Simulation summary

Y3Al in Pm-3m was studied in r2SCAN, where its total magnetic moment equals 1.43 μB per formula unit.
Within r²SCAN+rVV10, tetragonal CoPt5Zn4 in P4/mmm is found to have a total magnetic moment of 2.54 μB per formula unit.
BaFeZnGa2 in P4/mmm was studied in r2SCAN, where its total magnetic moment equals 0.00 μB per formula unit.
orthorhombic Zn2H4C(CO3)(OH)2 in Cmm2 was studied in r2SCAN, where its total magnetic moment equals 0.00 μB per formula unit.